P4$_{2}$/mnm SnO$_{2}$ (110) with a P2$_{1}$3 RhSi (110) overlayer, fit 4 by r2SCAN+rVV10 (remark: this method failed a lab check: work of separation) → work of separation W$_{sep}$ 1.73 J/m²
BeSe$_{8}$ (P1), close pair by HSE12s → theoretical largest eigenvalue gap in the neighborhood of the Fermi level 0.467 eV, theoretical E$_{gap}$ (HOMO-LUMO) 0.134 eV
BaGe$_{2}$P$_{2}$ (C2/m) by LDA (VWN) → theoretical band gap E$_{g}$ 0.00 eV
Ba$_{2}$BiInSe$_{5}$ (Cmc2$_{1}$), V$_{Ba}$, site 4a at 0 0.13 0.37 by DD-RSH-CAM (remark: further charges may be stable) → (4+/2+) charge transition level above the VBM 0.16 eV, (4+/2+) charge transition level below the CBM 1.87 eV, (2+/2-) charge transition level above the VBM 0.74 eV, (2+/2-) charge transition level below the CBM 1.29 eV
Ga$_{4}$HfSc (Pmmm), 1 + 1 superlattice by GGA-PBEsol → mean atomic volume 16.8 Å3/atom
C$_{5}$Ni$_{3}$Y$_{4}$ (C2/m) by r²SCAN → mean imaginary dielectric constant ε₂ due to interband transitions at wavelengths of 800 to 2500 nm 28
polonium dioxide (PoO$_{2}$) (Pbca), (111) facet by r²SCAN → surface formation energy 0.47 J/m²
BO$_{8}$Pb$_{4}$V (P2$_{1}$/c) by r²SCAN → E above hull 0.0 meV per atom, cohesive energy of the solid 5.11 eV atom⁻¹, crystallographic density D$_{x}$ 7.60 g/cc, spin-orbit-corrected formation energy per atom -1.818 eV atom⁻¹